Fe₂Li₂O₉Ru₂ (#165) (transition: Néel) was studied in HSE06 fit to orders, Monte Carlo, where its Néel temperature by the fit to orders in HSE06 equals 830 K.